Calculated properties

Ca6Ag2Al [Fmmm] by r2SCAN meta-GGA => energy above the convex hull 40 meV/atom, cohesive energy (E_coh) 2.61 eV per atom, total density of states (TDOS) at E_F 0.58 per eV per atom, Sommerfeld constant without mass enhancement 12.24 mJ/(mol K²), mass per unit volume 2.87 g/cm3